{"compound": "triclinic GeSiO4", "space_group": "P1, triclinic", "method": "MACE-MPA-0 (machine-learned potential)", "volume of the unit cell (12 atoms) [Å³]": 230.8}
{"compound": "orthorhombic YMn4Ni", "space_group": "Cmcm, orthorhombic", "method": "PBE", "volume of the conventional unit cell [Å³]": 382.8, "number of atoms in the cell": 24}
{"compound": "Pd3Si2", "space_group": "Cmcm", "method": "r2SCAN", "unit cell volume [Å³]": 293.0, "number of atoms in the cell": 20}
{"compound": "trigonal LaMnSbO6", "space_group": "P312, trigonal", "method": "r²SCAN+U", "unit cell volume [Å³]": 119.1, "number of atoms in the cell": 9}
{"compound": "hexagonal N", "space_group": "P6_3/mmc, hexagonal", "method": "r²SCAN+D3(BJ)", "remark": "doubtful: two programs disagree under rev-vdW-DF2", "cell volume V (4 atoms) [Å³]": 80.36}
{"compound": "triclinic Fe2GeO5", "space_group": "P-1, triclinic", "method": "r²SCAN+U", "volume of the unit cell [Å³]": 354.2, "number of formula units Z": 4}
{"compound": "Mo2CSi", "space_group": "Pmm2", "method": "PBEsol", "volume of the unit cell [Å³]": 50.45, "number of formula units Z": 1}
{"compound": "tetragonal Mn6AlSnC2", "space_group": "P4/mmm, tetragonal", "method": "SevenNet-0 (machine-learned potential)", "volume of the unit cell [Å³]": 114.1, "number of formula units Z": 1, "volume per atom [Å³]": 11.41}